formula; symmetry; case; functional; result
Cd5 S3 Te2; #5; -; GGA-PBEsol; volume per atom 28 Å³ per atom
Ag2 Na2 S4 Ti1; #121; -; r2SCAN+rVV10 shifted to the HSE06 gap; "zero-frequency electronic refractive index 2.18; ε_∞ 4.77; index of refraction n for 589 nm light 2.33; Δn(λ → ∞) 0.124; birefringence at 589 nm 0.150; Abbe coefficient 10"
Co2TiSi; Pnma; (120) surface; r2SCAN meta-GGA; WF 4.3 eV
Ag2InGaTe4; I-4; Mg on Ga's site; HSE06 hybrid DFT; "transition level ε(0/-) measured from the VBM 0.04 eV; transition level ε(0/-) measured down from the CBM 1.09 eV"